Q: What does HSE06 + spin-orbit coupling give for hole transport in Sr4CaTe5 (I4/mmm)?
A: The Seebeck coefficient at 900 K (doping 1e+18 per cm³) is 597 μV/K, the Seebeck coefficient at 900 K (doping 1e+19 per cm³) is 400 μV/K, the Seebeck coefficient at 900 K (doping 1e+20 per cm³) is 210 μV/K and the Seebeck coefficient at 900 K (doping 1e+21 per cm³) is 76 μV/K.